Simulation summary

compound	symmetry	system	method	remark	result	lab value
monoclinic Cs3PrHo2S6	C2/m, No. 12	-	r2SCAN+rVV10	-	volume 29.3 A^3/atom	-
rhombohedral Tl2S	R3, No. 146	-	LAK	it relaxed far from the starting structure	E_f -0.54 eV/atom	Tl2S (anti-CdI2 type): formation enthalpy = -97 kJ/mol
tetragonal PrZn2PN4	I-42m, No. 121	-	r2SCAN shifted to the HSE06 gap	4f levels left out	energy at which direct absorption first reaches 1 per micrometre 3.88 eV; theoretical onset–gap separation (E_onset − E_gap) 0.44 eV; energy at which direct absorption first reaches 10 per micrometre 4.19 eV; α at 589 nm (direct transitions only) 0.00 per μm; photovoltaic efficiency limit of a 0.5 μm film from direct optical transitions 0.2 %	-
orthorhombic Sc2Rh5In	Pbam, No. 55	-	DFT (r2SCAN)	-	zz component of the Sc electric-field-gradient tensor in its principal axis system -0.44 ×10²¹ V/m²; (Vxx − Vyy)/Vzz at the Sc site 0.27; abs(CQ) for Sc 2.34 MHz; frequency of the uppermost Sc NQR line 0.497 MHz; zz component of the In electric-field-gradient tensor in its principal axis system 4.36 ×10²¹ V/m²; (Vxx − Vyy)/Vzz at the In site 0.31	-
tetragonal YOF	P4/nmm, No. 129	O antisite on the F site	r2SCAN with HSE06 band edges	further charges may be stable	ZPL energy for electron capture by the 0 charge state 5.24 eV; reorganization energy for electron capture by the q = 0 defect 1.45 eV; ⟨ħω⟩ (e⁻ capture, initial q = 0) 45 meV; Huang–Rhys factor S (lower bound, electron capture, q = 0) 32.1; classical barrier for nonradiative electron capture in the 0 charge state 2.46 eV; PL band maximum ħω_max for radiative capture of a CBM electron in charge state 0 3.78 eV	-
amorphous-SiO2/mostly crystalline HfO2 interface with an oxide layer of Be and Zr in a 50:50 ratio	-	-	r2SCAN with HSE06's opening	a learned potential made the glass	theoretical band gap Eg of the slab 5.063 eV	-
F-43m HoNiSb(110) on Pnma PrScO3(100)	-	-	r2SCAN+rVV10 with HSE06 band edges	4f levels left out	valence band offset of HoNiSb with respect to PrScO3 3.53 eV; conduction band offset of HoNiSb with respect to PrScO3 -2.12 eV	-
La3Ir2Pd2Si4	Immm	-	DFT (r2SCAN)	-	first-neighbor distance r(Si–Si) 2.39 angstrom; Ir–Si nearest-neighbor distance 2.42 angstrom; Pd–Si nearest-neighbor distance 2.49 angstrom; La–Pd nearest-neighbor distance 3.18 angstrom; La–Si nearest-neighbor distance 3.19 angstrom	-
HgIn4Te3	P2/c	(10-1) surface	r2SCAN+rVV10	-	work function φ 4.31 eV	-
orthorhombic SnGe3Te4	Amm2, No. 38	-	HISS	doubtful: it includes the strain energy of another functional's geometry	E_mix (ref. GeTe and SnTe, both I4/mmm) 8.563 meV/atom	-
BaCoTaO5	C2/c	-	hybrid DFT (HSE06)	-	theoretical band gap Eg 2.72 eV	-
trigonal LaZrSbO6	P-31c, No. 163	-	DFT (r2SCAN)	-	mh* (ab plane) 5.4 m_e; hole effective mass along c 6.8 m_e	-
HfTiN2	R-3m	-	DFT (r2SCAN)	-	superconducting pairing gap 1.7 meV; relative variation of the superconducting energy gap Δ 49 %; London penetration depth λL 37 nm; superconducting coherence length 51 nm; electronic specific heat coefficient γ including electron-phonon enhancement 6.6 mJ/(K² mol of formula units); density of states at the Fermi level for both spins 0.39 per eV per atom	-
rhombohedral TlCd(NO2)3	R3, No. 146	-	r2SCAN shifted to the HSE06 gap	-	refractive index extrapolated to infinite wavelength 1.83; electronic dielectric constant 3.35; n(589 nm) 1.87; Δn(λ → ∞) 0.004; birefringence Δn at 589 nm 0.007; Vd 26	-
hexagonal Rb2SnSi3O9	P6_3/m, No. 176	temp. 300 K	DFT (r2SCAN)	-	cubic anharmonic force as a percentage of the harmonic force at classical thermal displacements 14; percentage contribution of four-phonon processes to the scattering of heat-carrying phonons 15; coherence contribution to lattice thermal conductivity in percent 18	-
orthorhombic Mg2HgTe3	Imm2, No. 44	temperature: 300, grain: 20	r2SCAN+rVV10	-	lattice thermal conductivity κL in the c direction at 300 K from the phonon BTE with the r2SCAN functional 1.53 W m⁻¹ K⁻¹	-
KSrVO4	P212121	-	G0W0 with spin-orbit coupling	-	theoretical band gap Eg 6.59 eV	-
orthorhombic SiGeO4	Pnc2, No. 30	-	DFT (PBEsol)	-	average electronic part of the relative permittivity 4.014; polarization-averaged long-wavelength refractive index 2.003	-
monoclinic FeRh8Pt2	C2/m, No. 12	-	DFT (r2SCAN)	-	stiffness coefficient c11 457 GPa; stiffness coefficient c12 200 GPa; stiffness coefficient c13 141 GPa; stiffness coefficient c22 395 GPa; stiffness coefficient c23 205 GPa; stiffness coefficient c33 453 GPa	-
monoclinic Cs3Ag3Ta2S8	C2, No. 5	-	r2SCAN+rVV10	-	bulk-to-shear modulus ratio 1.83; longitudinal speed of sound 2.51 km s⁻¹; shear-wave speed cs 1.41 km s⁻¹; mean sound velocity vm 1.57 km s⁻¹; TD 151 K; κL,min 0.31 W m⁻¹ K⁻¹	-
Na3TlY4Se2S6	R-3m	-	DFT (r2SCAN)	-	E_f -1.98 eV/atom	-
Bi2SeS2	R3m	-	r2SCAN+rVV10	-	bulk modulus B 35 GPa	-
tetragonal SrPaO2N	I4/mcm, No. 140	-	DFT (r2SCAN)	-	Pa 6d electron count per atom (filled states) 1.8; occupied Pa 6d band centre relative to the VBM -3.93 eV; Pa 5f electron count per atom (filled states) 1.6; occupied Pa 5f band centre relative to the VBM -2.45 eV; O 2p electron count per atom (filled states) 4.8; occupied O 2p band centre relative to the VBM -3.66 eV	-
(331)-oriented D03 Fe3Ga surface	-	-	DFT (r2SCAN)	-	work function φ 4.32 eV	-
orthorhombic Bi2ZrS5	Cmcm, No. 63	-	r2SCAN shifted to the HSE06 gap + SOC	-	refractive index for 589 nm light polarised parallel to the a-axis 4.36; refractive index along the b axis at 589 nm 3.56; refractive index n in the crystallographic c direction at λ = 589 nm 4.51	-
cubic HfMnFeAl	F-43m, No. 216	-	DFT (r2SCAN)	-	E_f -0.23 eV/atom	-
tetragonal Na2NpGeO6	P4_2/m, No. 84	-	DFT (r2SCAN)	-	elastic shear modulus 14.3 GPa; Young modulus 40.0 GPa; Poisson coefficient 0.40; density 5.44 g/cm^3; bulk modulus B 65.8 GPa; universal anisotropic index 42	-
tetragonal BaCa2Mg	P4mm, No. 99	-	DFT (r2SCAN)	-	bulk resistivity times mean free path along the axis where the product is largest 34.5 ×10⁻¹⁶ Ω m²	-
trigonal SrCa2Se3	P-3m1, No. 164	Br atom occupying a Se lattice site, 1b site (0, 0, 0.5), under growth conditions most favorable to the defect	r2SCAN+rVV10 with HSE06 band edges	-	midgap formation energy -1.21 eV	-
monoclinic RuTe8Cl2	C2/c, No. 15	-	r2SCAN+rVV10	-	E_f -0.29 eV/atom	-
ZnCN2	I-42d	Li on Zn's site	r2SCAN with HSE06 band edges	further charges may be stable	emission FWHM at 300 K for electron capture in charge state 0 0.55 eV	-
rhombohedral H6VO3F3	R3m, No. 160	at 3 GPa	PBEsol+DMFT	-	largest long-lived d-shell local moment in the paramagnetic state 1.977 μB; maximum instantaneous local moment of a d shell 2.128 μB	-